Within r2SCAN+rVV10, Tl$_2$Au$_2$PuSe$_4$ (space group No. 12) is found to have a magnitude of the Pu spin magnetic moment with spin-orbit coupling of 4.10 μB.
Within r2SCAN meta-GGA, glaserite-type K$_3$YbV$_2$O$_8$ is found to have a magnitude of the Yb spin magnetic moment with spin-orbit coupling of 0.86 μB and a net spin magnetic moment including spin–orbit interaction of 0.91 μB per formula unit.
KCuPu$_2$Te$_4$ (space group No. 63) was studied in r2SCAN+rVV10, where its magnitude of the Pu spin magnetic moment with spin-orbit coupling equals 4.78 μB.
Within r2SCAN+rVV10, K$_2$MgPu$_2$Se$_6$ (space group No. 12) is found to have a magnitude of the Pu spin magnetic moment with spin-orbit coupling of 3.97 μB and a net spin magnetic moment including spin–orbit interaction of 7.75 μB per formula unit.
Rb$_2$NbI$_5$Br (space group No. 107) was studied in r2SCAN+rVV10, where its magnitude of the Nb spin magnetic moment with spin-orbit coupling equals 0.67 μB.
K3Np2ZrS6 (space group C2/m) was studied in r2SCAN+rVV10, where its magnitude of the Np spin magnetic moment with spin-orbit coupling equals 3.50 μB and its magnitude of the Zr spin magnetic moment with spin-orbit coupling equals 0.39 μB.
KOsOCl$_4$ (space group No. 12) was studied in r2SCAN+rVV10, where its magnitude of the Os spin magnetic moment with spin-orbit coupling equals 0.85 μB.
TlSr$_3$NiO$_6$ (space group No. 15) was studied in r2SCAN+U, where its magnitude of the Ni spin magnetic moment with spin-orbit coupling equals 0.99 μB and its net spin magnetic moment including spin–orbit interaction equals 1.00 μB per formula unit.